DFT results

| Crystal | Symmetry | Case | Method | Remark | Highest zone-center phonon [cm⁻¹] |
|---|---|---|---|---|---|
| orthorhombic perovskite sodium antimonate | - | - | r2SCAN | without LO-TO splitting | 819 |
| PtVS2Se2 | P3m1 | - | r2SCAN+D3(BJ) | without LO-TO splitting | 335 |
| CdBa2SeO6 | Fm-3m | - | PBEsol | without LO-TO splitting | 675 |
| CdNaKTe2 | I-4m2 | - | PET-OMat-S (machine-learned potential) | without LO-TO splitting | 199 |
| NiScLiSi | F-43m | +1.2% biaxial strain in the (001) plane | HSE06 | without LO-TO splitting | 453 |
| Sr2CaRuO6 | I4/m | - | r2SCAN | has imaginary modes; without LO-TO splitting | 752 |
| TiNiSi-type NiMnSi | - | - | r2SCAN | without LO-TO splitting | 432 |
| BiAuSrBa | F-43m | - | LDA | without LO-TO splitting | 108 |
| Sb2Te5 | C2/m | - | rVV10 | without LO-TO splitting | 164 |
| Ag2BaSi | P6_3/mmc | - | PET-MAD-S 1.6 (machine-learned potential) | without LO-TO splitting | 208 |
| SnNi2Co | P4/mmm | - | PET-OMat-S (machine-learned potential) | without LO-TO splitting | 258 |
| VMgBiO5 | P2_1/c | - | r2SCAN | without LO-TO splitting | 912 |